First-principles data

r²SCAN run on HfTe [P-6m2] finished: Hf 5d partial density of states at the Fermi level per eV per Hf atom = 0.18, Te 5s partial density of states at the Fermi level per eV per Te atom = 0.00, Te 5p partial density of states at the Fermi level per eV per Te atom = 0.002
r²SCAN run on BaBiBO4 [P21/m], at 600 K finished: frequency below which phonons contribute 50% of κL in 100 nm grains = 47 1/cm, frequency below which phonons contribute 90% of κL in 100 nm grains = 256 1/cm
r²SCAN run on Cs2GeTe3O12 [R-3m] finished: density of states effective mass for electrons = 0.28 m_e, effective density of states at the conduction band edge at 300 K = 3.6e+18 cm⁻³, splitting between the lowest and second-lowest conduction bands = 4.30 eV, valence-band hole effective mass = 3.0 m_e, mdh* = 7.6 m_e, effective density of states in the valence band at 300 K = 5.3e+20 cm⁻³
PET-MAD-S 1.6 (machine-learned potential) run on Swarts reagent (SbF3) [Cmcm] finished: formation energy per atom = -2.40 eV/atom [experiment: SbF3 (Ama2): formation enthalpy -909 kJ/mol (298 K)]
r²SCAN+rVV10 with HSE06 band edges run on Cr (110) on a baddeleyite-type ZrO2 (001) substrate finished: n-type barrier height = 1.12 eV
HSE run on BaGa3Al4 [P4/mmm] (remark: doubtful) finished: mean density of states in a window of roughly ±0.4 eV centred on EF = 0.215 states/eV per atom
r²SCAN run on AgZnCr4Se8 [F-43m], at 600 K finished: cubic anharmonic force as a percentage of the harmonic force at classical thermal displacements = 27, percent of heat-carrying phonon scattering due to four-phonon processes = 13, tunnelling contribution as a percentage of thermal conductivity = 7
r²SCAN run on Sc2HfZnN [P4/mmm] finished: shear modulus μ = 101 GPa, E = 240 GPa, Poisson's ratio (μ) = 0.19, D_calc = 6.93 g/cc, bulk modulus = 130 GPa, Ranganathan–Ostoja-Starzewski anisotropy index = 0.07
r²SCAN+rVV10 run on AgHg2GaS4 [Pmn21] finished: theoretical VBM–CBM gap = 0.62 eV
r²SCAN run on ullmannite (nickel antimonide sulfide), (110) surface plane, S-terminated, with Ni beneath finished: half the trace of the surface stress tensor (tensile positive) = 1.7 N/m
HSE run on LiZrIrSn [P4/nmm] finished: theoretical VBM–CBM gap = 0.00 eV
HSE run on ordered CdGe0.5Si0.5P2 [I-4], substitutional Sm on the Cd site (SmCd), site 2c at 0 0.5 0.25 (remark: 4f levels left out) finished: ε(0/+1) − Ev = 1.80 eV, Ec − ε(0/+1) = 0.29 eV, ε(−1/0) − Ev = 2.00 eV, Ec − ε(−1/0) = 0.08 eV